Formula, Space group, Case, Method, Electron work function [eV]
ZrMn6Sn6(10-11) slab, P6/mmm, terminated by 2 Sn over 3 Mn, r2SCAN meta-GGA, 4.39
La3CBi(112) slab, Pnma, -, r2SCAN meta-GGA, 2.52
IrRhZn4Si2, -, "(11-20) film, about 8 Å thick, with Pt for the outermost Ir", HSE06 hybrid DFT, 4.71
BaPtAl2(001) slab, Cmcm, 3.7-Å-thick slab, rev-vdW-DF2, 3.47